Calculations on orthorhombic V8CuO20 in Amm2, orthorhombic with r2SCAN yield a modulus of rigidity (G) of 30 GPa and a Young's modulus of elasticity of 79 GPa.
With r2SCAN+rVV10, we obtain for MgAl2Se2S2 in R-3m a modulus of rigidity (G) of 21 GPa and a Young's modulus of elasticity of 54 GPa.
With r2SCAN+U, we obtain for Cu2MoO5 in C2/m a modulus of rigidity (G) of 23 GPa and a Young's modulus of elasticity of 62 GPa.
With r2SCAN, we obtain for orthorhombic IrVHf in Imma, orthorhombic a modulus of rigidity (G) of 93.5 GPa, a Young's modulus of elasticity of 247 GPa, a Poisson's ratio ν of 0.32, a density of 14.5 g/cc, a bulk modulus B of 227 GPa and an elastic anisotropy (universal index) of 0.57.
With r2SCAN, we obtain for SrZn2O3 in Immm a modulus of rigidity (G) of 60.6 GPa, a Young's modulus of elasticity of 158 GPa, a Poisson's ratio ν of 0.30, a density of 5.99 g/cc, a bulk modulus B of 132 GPa and an elastic anisotropy (universal index) of 0.45.
Calculations on Mn3Rh13 in Im-3m with r2SCAN yield a modulus of rigidity (G) of 123 GPa and a Young's modulus of elasticity of 314 GPa.
With r2SCAN, we obtain for Hf2CoSi2 in C2/m a modulus of rigidity (G) of 112 GPa, a Young's modulus of elasticity of 276 GPa, a Poisson's ratio ν of 0.23, a density of 10.2 g/cc, a bulk modulus B of 173 GPa and an elastic anisotropy (universal index) of 0.16.
Calculations on monoclinic Y6C3S2 in C2/m, monoclinic with r2SCAN yield a modulus of rigidity (G) of 65.6 GPa, a Young's modulus of elasticity of 159 GPa, a Poisson's ratio ν of 0.21, a density of 4.69 g/cc, a bulk modulus B of 91.8 GPa and an elastic anisotropy (universal index) of 0.13.